Calculated properties

Ca4NiO6 (space group R-3c) | DFT-HSE06 | computed least direct gap: 3.03 eV | computed band gap with spin-orbit coupling: 3.03 eV
orthorhombic Cl3CsPb (space group Pnma) | DFT-HSE06 | computed least direct gap: 3.13 eV
Au2F12Mg (space group P-4m2) | DFT-HSE06 | computed least direct gap: 3.53 eV | computed band gap with spin-orbit coupling: 3.47 eV | computed least direct gap with spin-orbit coupling: 3.54 eV
C11H10O3N2S (space group Cm) | DFT-HSE06 | computed least direct gap: 5.21 eV | computed band gap with spin-orbit coupling: 5.16 eV